Computed values

Compound	Space group	Functional	Remark	Total magnetic moment [μB per formula unit]
zirconium selenite	P-3	r2SCAN	-	0.00
RbCa(OH)$_{3}$	P1	r2SCAN+rVV10	-	0.00
Hf$_{5}$Ga$_{2}$C$_{3}$	R-3m	r2SCAN	-	0.00
Ag$_{2}$Al$_{2}$SeS$_{3}$	C2	r2SCAN+rVV10	-	0.00
chromium(II) bromide	C2/m	r2SCAN	-	0.00
LiCo2Rh	Pm	r2SCAN	the magnetic order is undecided	4.01
Ba$_{3}$HgTa$_{2}$O$_{9}$	P-3m1	HSE06	-	0.00
WCrFeAl	F-43m	OFR2	-	1.00
FeSi-type osmium monosilicide	P2$_{1}$3	r2SCAN	-	0.00
Be$_{2}$PN$_{3}$	Cmc2$_{1}$	r2SCAN	-	0.00
KFe$_{5}$Ti$_{5}$F$_{36}$	P2/m	r2SCAN+U	the magnetic order is undecided	5.00
KRh$_{2}$Sb$_{2}$	Pnma	r2SCAN+rVV10	-	0.00